According to EAM (force field), tetragonal Pd-Cu-Au compound Pd2Cu9Au3 in I4/mmm has a cell volume of 406.8 Å³, a number of atoms in the cell of 28 and a volume per atom of 14.53 Å³. According to HSE06 hybrid DFT, tetragonal Pd-Al-Ga compound Pd2AlGa in P4/mmm has a cell volume of 57.47 Å³, a number of formula units Z of 1 and a volume per atom of 14.37 Å³. At the GGA-PBEsol level, rhombohedral LiAgTaNbO6 in R3 shows a cell volume (hexagonal axes, 30 atoms) of 343.4 Å³. At the r2SCAN meta-GGA level, TiMoNi in Fmmm shows a cell volume (Z = 8) of 340.2 Å³. At the r2SCAN meta-GGA level, hexagonal Ti-Ag-Zn compound TiAgZn4 in P6/mmm shows a cell volume of 90.78 Å³ and a number of formula units Z of 1. At the GGA-PBE level, trigonal LiAuB2C2 in P-3m1 shows a cell volume of 69.00 Å³ and a number of atoms in the cell of 6. At the MACE-MPA-0 (machine-learned potential) level, triclinic Ni-Fe-Co compound Ni3Fe2Co in P1 shows a cell volume (6 atoms) of 68.07 Å³ and a volume per atom of 11.35 Å³. At the r2SCAN+rVV10 level, orthorhombic potassium zinc neptunium selenide KZnNpSe3 in Cmcm shows a cell volume (24 atoms) of 671.3 Å³. At the GGA-PBEsol level, cubic Nb-Mn compound NbMn in Pm-3m shows a cell volume (Z = 1) of 27.75 Å³. At the r2SCAN+U level, rhombohedral magnesium iron oxide MgFeO3 in R3 shows a cell volume (hexagonal axes, Z = 6) of 294.0 Å³ and a volume per atom of 9.800 Å³. According to DFT-LDA, rhombohedral Sc2SbSe in R-3m has a cell volume (hexagonal axes, 12 atoms) of 255.8 Å³. According to AM05, cubic double perovskite Sr2AlTaO6 has a cell volume of 472.1 Å³ and a number of atoms in the cell of 40. At the PET-MAD-S 1.6 (machine-learned potential) level, tetragonal barium tin bromide Ba4SnBr10 in I4/m shows a cell volume (Z = 2) of 1104 Å³. According to PET-OMat-S (machine-learned potential), ZrWN2 in Pmm2 has a cell volume of 44.83 Å³ and a number of atoms in the cell of 4. According to r2SCAN meta-GGA, tetragonal rubidium scandium titanium oxide RbScTiO4 in I-4 has a cell volume (14 atoms) of 288.1 Å³. At the r2SCAN meta-GGA level, orthorhombic strontium hafnium oxide SrHfO3 in Pnma shows a cell volume of 273.0 Å³, a number of formula units Z of 4 and a volume per atom of 13.65 Å³.